Computed values

MoTi<sub>3</sub>V [P2<sub>1</sub>/m]
functional: DFT-r2SCAN
total magnetic moment per atom: 0.00 Bohr magnetons per atom

CdZn5Se3S3 [R3], 1 + 1 superlattice
functional: DFT-r2SCAN
theoretical band gap: 1.75 eV